Simulation summary

| Formula | Space group | System | Theory | Average outward movement of the atoms coordinating the defect site [angstrom] | Largest host-atom relaxation distance [angstrom] |
|---|---|---|---|---|---|
| Sc₃SiSe₂ | C2/c | neutral Sc vacancy (site 2 of 2), 36-atom host supercell | DFT-r2SCAN | 0.011 | 0.074 |
| MgTi₂Pd₉ | P4/mmm | neutral Mg-on-Pd antisite (site 4 of 4), 48-atom host supercell | DFT-r2SCAN | 0.020 | 0.165 |
| La₆SiP₂S₃ | C2/m | neutral P-on-S antisite (site 1 of 2), 36-atom host supercell | DFT-r2SCAN | -0.026 | 0.029 |
| ordered GaP₀.₅Sb₀.₅ | P1 | neutral Sb vacancy (site 2 of 3), 24-atom host supercell | DFT-r2SCAN | -0.099 | 0.652 |
| BaPt₃Ni₂ | P6/mmm | neutral Ba vacancy, 36-atom host supercell | DFT-r2SCAN | -0.063 | 0.202 |
| MgIn₇ | Fm-3m | neutral Mg-on-In antisite (next to 12 In), 32-atom host supercell | DFT-r2SCAN | -0.039 | 0.039 |
| NbW3S7Se | P3m1 | neutral S vacancy (site 3 of 7), 36-atom cell | r2SCAN+D3(BJ) | -0.033 | 0.057 |
| SrLaCuSe3 | P-1 | neutral Cu vacancy, 36-atom cell | DFT-r2SCAN | 0.035 | 0.195 |
| Mg₃Al₂GeO₈ | Cm | neutral Al-on-Mg antisite (site 3 of 3), 28-atom host supercell | DFT-r2SCAN | -0.136 | 0.277 |
| K₂ScTlBr₆ | R3 | neutral K vacancy (site 2 of 2), 30-atom host supercell | DFT-r2SCAN | 0.144 | 1.616 |
| Sn₂Pt₂S₇Te | Cm | neutral S vacancy (site 3 of 5), 24-atom host supercell | DFT-r2SCAN | 0.144 | 0.320 |
| PbCdSn₂Se₄ | Pmmm | neutral Cd-on-Sn antisite, 32-atom host supercell | DFT-r2SCAN | -0.086 | 0.132 |
| Ti₄Nb₃Pd | Pmmm | neutral Pd vacancy, 32-atom host supercell | DFT-r2SCAN | -0.104 | 0.126 |
| HfPdNiAl | P-6m2 | neutral Ni-on-Hf antisite (14-fold site), 32-atom host supercell | DFT-r2SCAN | -0.069 | 0.182 |